First-principles data

crystal  space group  theory  remark  result
MnHg$_{3}$Se$_{4}$  P$\bar{4}$3m, no. 215  AM05+SOC  other calculations of this phase find no net moment  magnetic moment per formula unit 4.97 μB
HgIn$_{2}$Se$_{4}$  P$\bar{4}$2m, no. 111  r²SCAN+rVV10  -  magnetic moment 0.00 μB/formula unit
MoTlOCl$_{4}$  C2, no. 5  r²SCANh  another spin order may be lower  total spin moment 1.00 μB/formula unit
Pd17Se14  Cmmm  GGA-PBEsol  -  magnetic moment 0.00 μB per formula unit
LiVP  P4/nmm, no. 129  r²SCAN  -  net magnetic moment 0.00 μB/formula unit
BiIn$_{7}$As$_{8}$S$_{32}$  I$\bar{4}$, no. 82  HSEsol  -  net magnetic moment 0.00 μB/formula unit
Mg$_{7}$CuO$_{8}$  P4/mmm, no. 123  HISS  other calculations of this phase find no net moment  magnetic moment 1.00 μB per formula unit
Nb$_{9}$AuIn  I4mm, no. 107  r²SCAN  -  magnetic moment per formula unit 0.00 μB
Pd8Pt2Zn  C2/m  r²SCAN  -  net magnetic moment 1.17 μB/formula unit
LiTi$_{3}$Ir$_{2}$Ga$_{3}$  P$\bar{6}$2m, no. 189  r²SCAN  -  net moment per formula unit 0.00 μB
IrIn$_{16}$Sb$_{16}$  I$\bar{4}$3m, no. 217  r²SCAN+rVV10  the magnetic order is undecided  magnetic moment per formula unit 1.04 μB
alpha-Ce$_{3}$Al  -  r²SCAN+D4  in its own antiferromagnetic order  total spin moment 0.00 μB/formula unit
Y$_{2}$CoGe$_{6}$  Amm2, no. 38  r²SCAN  -  total spin moment 0.00 μB per formula unit
Zr$_{3}$V$_{2}$CN$_{4}$  P3m1, no. 156  HSE  another spin order may be lower  net moment per formula unit 2.72 μB
Bi$_{2}$SiS$_{5}$  P$\bar{1}$, no. 2  r²SCAN+rVV10  -  magnetic moment per formula unit 0.00 μB
LiVSiO4  Cmcm  PBE+U  -  total magnetic moment per formula unit 0.00 μB